First-principles data

PBEsol predicts that CaS4Sr (space group P2/c) has a cell volume V of 285.0 Å³ and a number of formula units Z of 2.
PBE gives Cd5Se6Zn (space group R3) a cell volume V (hexagonal axes, Z = 3) of 1030 Å³.
r2SCAN predicts that Al2Ga3N6Sb (space group P3m1) has a cell volume V of 143.4 Å³ and a number of formula units Z of 1.
SevenNet-0 (machine-learned potential) gives Al2CuGaIrNi (space group I4mm) (remark: doubtful: it relaxed to a cell whose proportions differ from the given one's by over 8%) a cell volume V (24 atoms) of 321.1 Å³ and a volume per atom of 13.38 Å³.
PBEsol gives ordered Sn0.75Si0.25O2 (space group C2) a cell volume V of 308.7 Å³ and a number of atoms in the cell of 24.
PET-OMat-S (machine-learned potential) gives Ga2BAs2Sb (space group Cm) a cell volume V of 262.2 Å³ and a number of atoms in the cell of 12.
PBEsol predicts that Al2CaPdSi (space group Fmm2) has a cell volume V (20 atoms) of 364.3 Å³ and a volume per atom of 18.22 Å³.
SevenNet-l3i5 (machine-learned potential) predicts that Rb2ZnSnTe4 (space group I-42m) has a cell volume V (Z = 2) of 594.7 Å³ and a volume per atom of 37.17 Å³.
LDA gives ZnSnN2 (space group Pm) a cell volume V (Z = 4) of 209.9 Å³.
r2SCAN gives F6MgPb2 (space group P-3) a cell volume V of 121.0 Å³, a number of atoms in the cell of 9 and a volume per atom of 13.44 Å³.
r2SCAN+rVV10 predicts that CuCd2AlTe4 (space group I-42m) has a cell volume V of 489.6 Å³, a number of formula units Z of 2 and a volume per atom of 30.60 Å³.
rev-vdW-DF2 gives cobalt(II) chloride (space group P-3m1) a cell volume V (Z = 1) of 59.57 Å³.
SG4 gives AlGeZn3 (space group P6_3mc) a cell volume V of 155.6 Å³ and a number of formula units Z of 2.
r2SCAN predicts that GeRu2V (space group Fm-3m) has a cell volume V (Z = 4) of 215.4 Å³.
PBEsol gives AsLi6Sb (space group P4/mmm) a cell volume V of 124.6 Å³, a number of formula units Z of 1 and a volume per atom of 15.58 Å³.
MACE-MPA-0 (machine-learned potential) predicts that Cs2ZrI6 (space group Fm-3m) has a cell volume V (Z = 4) of 1742 Å³.
MACE-MPA-0 (machine-learned potential) gives spinel CdLu2S4 a cell volume V (Z = 8) of 1382 Å³.
r2SCAN gives O4SbThZr2 (space group P4/mmm) a cell volume V of 123.9 Å³ and a number of formula units Z of 1.
MEAM (force field) gives fcc titanium a cell volume V of 70.60 Å³ and a number of atoms in the cell of 4.
r2SCAN predicts that AsMgNa3 (space group P-3m1) has a cell volume V of 259.5 Å³ and a number of formula units Z of 2.
r2SCAN predicts that La2Y6Sc (space group P-6m2) has a cell volume V of 304.7 Å³ and a number of formula units Z of 1.
LAK gives HfAu (space group P4/nmm) a cell volume V (4 atoms) of 80.48 Å³ and a volume per atom of 20.12 Å³.
LDA gives lanthanum oxyiodide (space group P4/nmm) a cell volume V of 147.3 Å³ and a number of formula units Z of 2.
r2SCAN+rVV10 gives In4MgTe4 (space group C2/m) a cell volume V (Z = 2) of 577.3 Å³.
r2SCAN+rVV10 gives Br2Cl4IrRb2 (space group I4/mmm) a cell volume V (Z = 2) of 492.8 Å³.
SevenNet-0 (machine-learned potential) gives NbO8V3 (space group C2/m) a cell volume V (24 atoms) of 317.9 Å³.
HSE12 predicts that NiRhTa3V3 (space group R3) has a cell volume V (hexagonal axes) of 353.6 Å³ and a number of formula units Z of 3.
r2SCAN gives LaPt2ScZn (space group I-4m2) a cell volume V (10 atoms) of 208.7 Å³ and a volume per atom of 20.87 Å³.
PBE gives monoclinic perovskite bismuth manganite (space group C2/c) a cell volume V of 500.0 Å³ and a number of atoms in the cell of 40.
HSE06 predicts that AgAsLi2SSe3 (space group Cm) has a cell volume V (16 atoms) of 374.0 Å³.
rVV10 gives Ga5B3N7P (space group P3m1) a cell volume V (16 atoms) of 174.7 Å³.
PET-MAD-S 1.6 (machine-learned potential) gives As2Sb2SeTe5 (space group Pm) a cell volume V of 308.0 Å³ and a number of formula units Z of 1.